First-principles data

r²SCAN run on AuMgGe (F4̄3m) finished: avg. Bader charge (Mg) = 1.62 e, avg. Bader charge (Au) = -1.54 e, avg. Bader charge (Ge) = -0.08 e
r²SCAN run on IrRh₅Fe₆ (Immm) finished: avg. Bader charge (Fe) = 0.70 e, avg. Bader charge (Rh) = -0.64 e, avg. Bader charge (Ir) = -1.03 e
r²SCAN run on SrPdP₂O₈ (P3̄) finished: avg. Bader charge (Sr) = 1.72 e, avg. Bader charge (Pd) = 1.67 e, avg. Bader charge (P) = 3.85 e, avg. Bader charge (O) = -1.39 e
r2SCAN+rVV10 run on LiTlTeSe3 (Cmcm) finished: avg. Bader charge (Li) = 0.87 e, avg. Bader charge (Tl) = 0.55 e, avg. Bader charge (Te) = 0.83 e, avg. Bader charge (Se) = -0.75 e
r²SCAN run on KCrSnS4 (Pm) finished: avg. Bader charge (K) = 0.84 e, avg. Bader charge (Cr) = 1.43 e, avg. Bader charge (Sn) = 1.71 e, avg. Bader charge (S) = -1.00 e
r²SCAN run on Pb₃InY₂ (Cmmm) finished: avg. Bader charge (Y) = 1.51 e, avg. Bader charge (In) = -0.39 e, avg. Bader charge (Pb) = -0.88 e
r²SCAN run on Rh₂RuSc₃Si₃ (Amm2) finished: avg. Bader charge (Sc) = 1.59 e, avg. Bader charge (Ru) = -0.94 e, avg. Bader charge (Rh) = -1.06 e, avg. Bader charge (Si) = -0.57 e
r2SCAN+rVV10 run on Nb₂Se₃ (C2/m) finished: avg. Bader charge (Nb) = 1.23 e, avg. Bader charge (Se) = -0.82 e
r²SCAN run on AgPtY₂ (Fm3̄m) finished: avg. Bader charge (Y) = 1.69 e, avg. Bader charge (Pt) = -2.19 e, avg. Bader charge (Ag) = -1.18 e
r2SCAN+U run on FeCoNa₂F₈ (Cmmm) finished: avg. Bader charge (Na) = 0.91 e, avg. Bader charge (Co) = 1.99 e, avg. Bader charge (Fe) = 2.14 e, avg. Bader charge (F) = -0.74 e
r²SCAN run on CoFeB (Fmmm) finished: avg. Bader charge (Fe) = 0.40 e, avg. Bader charge (Co) = 0.13 e, avg. Bader charge (B) = -0.54 e
r²SCAN run on Al₃CuNi₂ (P4/mmm) finished: avg. Bader charge (Ni) = -1.96 e, avg. Bader charge (Cu) = -1.41 e, avg. Bader charge (Al) = 1.77 e
r²SCAN run on MgIn4SnS8 (R3m) finished: avg. Bader charge (Mg) = 1.68 e, avg. Bader charge (In) = 1.43 e, avg. Bader charge (Sn) = 1.16 e, avg. Bader charge (S) = -1.07 e
r²SCAN run on Ti3Pd6Sn (P-1) finished: avg. Bader charge (Ti) = 1.38 e, avg. Bader charge (Pd) = -0.76 e, avg. Bader charge (Sn) = 0.41 e
r²SCAN run on Cu₄Bi₂S₅ (R3̄m) finished: avg. Bader charge (Bi) = 0.97 e, avg. Bader charge (Cu) = 0.59 e, avg. Bader charge (S) = -0.86 e
r²SCAN run on KSbBrF3 (P-1) finished: avg. Bader charge (K) = 0.90 e, avg. Bader charge (Sb) = 2.07 e, avg. Bader charge (Br) = -0.68 e, avg. Bader charge (F) = -0.77 e